Calculated properties

Q: What does r2SCAN meta-GGA give for CsRbHf₄Zr₄N₁₀ (No. 10)?
A: The unit cell volume is 274.8 Å³ and the number of formula units Z is 1.

Q: What does DFT (PBEsol) give for alpha-TiO (C2/m)?
A: The unit cell volume is 208.7 Å³ and the number of formula units Z is 10.

Q: What does SCAN give for LiNbN₂ (lithium niobium nitride) (No. 166)?
A: The unit cell volume (hexagonal axes) is 124.4 Å³ and the number of atoms in the cell is 12.

Q: What does r2SCAN meta-GGA give for wurtzite-stannite Cu₂CdSiSe₄?
A: The unit cell volume is 358.6 Å³ and the number of atoms in the cell is 16.

Q: What does r2SCAN meta-GGA give for Hf₄AuGaC₂ (hafnium gold gallium carbide) (No. 187)?
A: The unit cell volume is 130.2 Å³ and the number of atoms in the cell is 8.

Task: estimate the vdW-DF-C09 result for intermetallic HfMo₂Mn (No. 216).
Answer: unit cell volume (16 atoms) 243.3 Å³

Q: What does DFT-LDA give for rock salt zinc sulfide?
A: The unit cell volume (8 atoms) is 122.3 Å³ and the volume per atom is 15.29 Å³.

Task: estimate the PBE+D3(BJ) result for 1T-platinum diselenide (No. 164).
Answer: unit cell volume 59.50 Å³, number of atoms in the cell 3 and volume per atom 19.83 Å³